Computed values

compound, space group, method, remark, result
YAgS2, P3m1, r2SCAN, signs depend on the cell's orientation, r22 (ionic) 3.06 pm/V; r51 (ionic) -2.41 pm/V; r13 (ionic) -0.77 pm/V; r33 (ionic) 1.01 pm/V
W2Se3S, P-6m2, r2SCAN and r2SCAN+rVV10, signs depend on the cell's orientation, r22 (ionic) -0.01 pm/V